Computed values

r²SCAN with HSE06 band edges run on orthorhombic AlAgO2 (space group Pna2_1), N-on-O substitution, 4a site at x = 0.12, y = 0.17, z = 0.44, in equilibrium with the competing phases the host would decompose into finished: defect formation energy ΔHD,q (q = +1, EF = EV) = 4.39 eV, defect formation energy ΔHD,q (q = 0, EF = EV) = 5.18 eV, defect formation energy ΔHD,q (q = -1, EF = EV) = 7.20 eV
r²SCAN with HSE06 band edges run on triclinic LiGeSe2 (space group P-1), P-on-Se substitution, Wyckoff 2i, x = 0.29, y = 0.78, z = 0.4, growth conditions giving the defect its lowest formation energy (remark: further charges may be stable) finished: defect formation energy ΔHD,q (q = 0, EF = EV) = 1.09 eV, defect formation energy ΔHD,q (q = -1, EF = EV) = 1.86 eV
r²SCAN with HSE06 band edges run on triclinic GaZn3AgS5 (space group P1), Mg-on-Ga substitution, Wyck. 1a, frac. coords. 0.01 0.19 0.6, most defect-favoring growth limit (remark: further charges may be stable) finished: defect formation energy ΔHD,q (q = +1, EF = EV) = 1.11 eV, defect formation energy ΔHD,q (q = 0, EF = EV) = 1.08 eV, defect formation energy ΔHD,q (q = -1, EF = EV) = 1.46 eV
r²SCAN with HSE06 band edges run on tetragonal HgCuAgSiSe4 (space group I-4), Sr-on-Ag substitution, at the chemical potential limit most favorable to the defect (remark: further charges may be stable) finished: defect formation energy ΔHD,q (q = +1, EF = EV) = 0.82 eV, defect formation energy ΔHD,q (q = 0, EF = EV) = 1.67 eV
r²SCAN with HSE06 band edges run on Nb2O2(SO4)3 (space group Pna21), F on O's site, site 4a at 0.12 0.65 0.23, in the growth that favours it most finished: defect formation energy ΔHD,q (q = +1, EF = EV) = -2.67 eV, defect formation energy ΔHD,q (q = 0, EF = EV) = 0.77 eV
r²SCAN+rVV10 with HSE06 band edges run on alpha-SnO, O vacancy, at the chemical potential limit most favorable to the defect (remark: further charges may be stable) finished: defect formation energy ΔHD,q (q = 0, EF = EV) = 1.43 eV
r²SCAN with HSE06 band edges run on tetragonal PdDy2BaO5 (space group P4/mbm), Pd vacancy, at the chemical potential limit most favorable to the defect (remark: further charges may be stable) finished: defect formation energy ΔHD,q (q = +2, EF = EV) = 2.01 eV, defect formation energy ΔHD,q (q = 0, EF = EV) = 3.02 eV, defect formation energy ΔHD,q (q = -1, EF = EV) = 3.80 eV, defect formation energy ΔHD,q (q = -2, EF = EV) = 4.61 eV
r²SCAN with HSE06 band edges run on trigonal Cu2Mg2Sr3As4 (space group P-3m1), C-on-As substitution, Wyckoff position 2d (1/3, 2/3, 0.61), most favorable growth conditions for the defect finished: defect formation energy ΔHD,q (q = 0, EF = EV) = 2.65 eV, defect formation energy ΔHD,q (q = -1, EF = EV) = 2.67 eV
r²SCAN with HSE06 band edges run on tetragonal BeZn4S5 (space group I-4m2), Be-on-Zn antisite, at (0, 0, 0.2), Wyckoff 4e, for the growth condition that minimizes the defect's E_f finished: defect formation energy ΔHD,q (q = +2, EF = EV) = 1.01 eV, defect formation energy ΔHD,q (q = 0, EF = EV) = 0.10 eV
r²SCAN with HSE06 band edges run on monoclinic ordered Hg0.5Zn0.5S (space group Cm), Al-on-Zn substitution, Wyck. 2a, frac. coords. 0.49 0 0.48, most defect-favoring growth limit finished: defect formation energy ΔHD,q (q = +1, EF = EV) = -1.05 eV, defect formation energy ΔHD,q (q = 0, EF = EV) = 0.46 eV
r²SCAN+rVV10 with HSE06 band edges run on orthorhombic Ag2GeTeS2 (space group Imm2), S vacancy, at the chemical potential limit most favorable to the defect (remark: further charges may be stable) finished: defect formation energy ΔHD,q (q = 0, EF = EV) = 1.01 eV
r²SCAN with HSE06 band edges run on trigonal Mg4Bi2O9 (space group P-3c1), Bi-on-Mg antisite, 4d site (1/3, 2/3, 0.02), chemical potentials fixed by the decomposition products (remark: further charges may be stable) finished: defect formation energy ΔHD,q (q = +3, EF = EV) = -4.22 eV, defect formation energy ΔHD,q (q = +2, EF = EV) = -2.63 eV, defect formation energy ΔHD,q (q = +1, EF = EV) = -0.81 eV, defect formation energy ΔHD,q (q = 0, EF = EV) = 2.00 eV
r²SCAN with HSE06 band edges run on tetragonal Al2CuAgS4 (space group I-42m), Mg-on-Al substitution, at the chemical potential limit most favorable to the defect finished: defect formation energy ΔHD,q (q = 0, EF = EV) = 0.77 eV, defect formation energy ΔHD,q (q = -1, EF = EV) = 1.01 eV
r²SCAN with HSE06 band edges run on orthorhombic Ta3NaO8 (space group Ibam), F-on-O substitution, lattice site 8j, frac. coords. 0.01 0.83 0, grown under conditions where the defect forms most readily (remark: further charges may be stable) finished: defect formation energy ΔHD,q (q = +1, EF = EV) = -3.43 eV
r²SCAN with HSE06 band edges run on α-PbO2-type SnO2 (space group Pbcn), interstitial H, at the chemical potential limit most favorable to the defect finished: defect formation energy ΔHD,q (q = +1, EF = EV) = -2.47 eV, defect formation energy ΔHD,q (q = 0, EF = EV) = 0.64 eV
r²SCAN with HSE06 band edges run on triclinic MgGe2O5 (space group P-1), native Mg interstitial, at the chemical potential limit most favorable to the defect (remark: further charges may be stable) finished: defect formation energy ΔHD,q (q = +2, EF = EV) = -3.06 eV, defect formation energy ΔHD,q (q = 0, EF = EV) = 5.02 eV
r²SCAN with HSE06 band edges run on orthorhombic VYO4 (space group Cmcm), Zr-on-Y substitution, at the chemical potential limit most favorable to the defect (remark: further charges may be stable) finished: defect formation energy ΔHD,q (q = +1, EF = EV) = -2.72 eV, defect formation energy ΔHD,q (q = 0, EF = EV) = 1.01 eV
r²SCAN with HSE06 band edges run on tetragonal ordered BeTe0.5S0.5 (space group I-42d), N-on-Te substitution, at the chemical potential limit most favorable to the defect finished: defect formation energy ΔHD,q (q = 0, EF = EV) = 3.15 eV, defect formation energy ΔHD,q (q = -1, EF = EV) = 3.28 eV
r²SCAN+rVV10 with HSE06 band edges run on monoclinic Ba3Sb2S7 (space group C2/c), O-on-S substitution, 8f (0.25, 0.1, 0.63), growth conditions giving the lowest defect formation energy (remark: further charges may be stable) finished: defect formation energy ΔHD,q (q = 0, EF = EV) = 0.97 eV, defect formation energy ΔHD,q (q = -1, EF = EV) = 3.04 eV
r²SCAN with HSE06 band edges run on tetragonal Bi2O2Se (space group I4/mmm), O vacancy, at the chemical potential limit most favorable to the defect (remark: further charges may be stable) finished: defect formation energy ΔHD,q (q = +2, EF = EV) = -1.16 eV, defect formation energy ΔHD,q (q = +1, EF = EV) = -0.07 eV, defect formation energy ΔHD,q (q = 0, EF = EV) = 1.03 eV
r²SCAN with HSE06 band edges run on chalcopyrite SnBeP2, Be-on-Sn antisite, at the chemical potential limit most favorable to the defect (remark: further charges may be stable) finished: defect formation energy ΔHD,q (q = -1, EF = EV) = 2.47 eV, defect formation energy ΔHD,q (q = -2, EF = EV) = 2.61 eV
r²SCAN with HSE06 band edges run on MgNa2Si5O12 clinopyroxene, P-on-Si substitution, 4g position, fractional coordinates 0.2, 0.34, 0.46, growth environment where the defect forms most readily finished: defect formation energy ΔHD,q (q = +1, EF = EV) = -2.72 eV, defect formation energy ΔHD,q (q = 0, EF = EV) = 3.43 eV, defect formation energy ΔHD,q (q = -1, EF = EV) = 8.56 eV
r²SCAN+rVV10 with HSE06 band edges run on tetragonal TmOI (space group P4/nmm), Te-on-I substitution, at the chemical potential limit most favorable to the defect finished: defect formation energy ΔHD,q (q = +3, EF = EV) = 0.13 eV, defect formation energy ΔHD,q (q = +2, EF = EV) = 0.11 eV, defect formation energy ΔHD,q (q = +1, EF = EV) = 0.35 eV, defect formation energy ΔHD,q (q = 0, EF = EV) = 1.29 eV, defect formation energy ΔHD,q (q = -1, EF = EV) = 2.64 eV
r²SCAN+rVV10 with HSE06 band edges run on orthorhombic ScCuBaTe2Se (space group Cmcm), Zr-on-Sc substitution, at the chemical potential limit most favorable to the defect (remark: further charges may be stable) finished: defect formation energy ΔHD,q (q = +1, EF = EV) = -0.20 eV, defect formation energy ΔHD,q (q = 0, EF = EV) = 0.57 eV, defect formation energy ΔHD,q (q = -1, EF = EV) = 2.05 eV
r²SCAN with HSE06 band edges run on monoclinic TiY4O4Se4 (space group C2/m), Se vacancy, Wyckoff 4i, x = 0.12, y = 0, z = 0.63, growth conditions giving the defect its lowest formation energy (remark: further charges may be stable; By its imaginary polar vibration the perfect crystal would distort at 0 K, and these numbers are for the undistorted form) finished: defect formation energy ΔHD,q (q = +2, EF = EV) = -1.61 eV, defect formation energy ΔHD,q (q = +1, EF = EV) = -0.43 eV, defect formation energy ΔHD,q (q = 0, EF = EV) = 0.76 eV
r²SCAN with HSE06 band edges run on monoclinic ordered AgAlSe0.5S1.5 (space group C2), Se vacancy, at the chemical potential limit most favorable to the defect finished: defect formation energy ΔHD,q (q = +2, EF = EV) = 0.29 eV, defect formation energy ΔHD,q (q = +1, EF = EV) = 2.26 eV, defect formation energy ΔHD,q (q = 0, EF = EV) = 2.28 eV, defect formation energy ΔHD,q (q = -1, EF = EV) = 4.59 eV, defect formation energy ΔHD,q (q = -2, EF = EV) = 7.54 eV
r²SCAN with HSE06 band edges run on α-PbO2-type GeO2, Si-on-Ge substitution, at the chemical potential limit most favorable to the defect finished: defect formation energy ΔHD,q (q = +2, EF = EV) = 0.96 eV, defect formation energy ΔHD,q (q = +1, EF = EV) = -0.02 eV, defect formation energy ΔHD,q (q = 0, EF = EV) = 0.77 eV
r²SCAN with HSE06 band edges run on hexagonal Ba3BO3As (space group P6_3/mmc), C-on-As substitution, at the chemical potential limit most favorable to the defect finished: defect formation energy ΔHD,q (q = +2, EF = EV) = 2.34 eV, defect formation energy ΔHD,q (q = +1, EF = EV) = 2.47 eV, defect formation energy ΔHD,q (q = 0, EF = EV) = 3.20 eV, defect formation energy ΔHD,q (q = -1, EF = EV) = 4.55 eV
r²SCAN with HSE06 band edges run on BiSnSbO6 (space group P-31c), N on O's site, in the growth that favours it most finished: defect formation energy ΔHD,q (q = +3, EF = EV) = 3.08 eV, defect formation energy ΔHD,q (q = +2, EF = EV) = 3.51 eV, defect formation energy ΔHD,q (q = 0, EF = EV) = 3.32 eV, defect formation energy ΔHD,q (q = -1, EF = EV) = 4.52 eV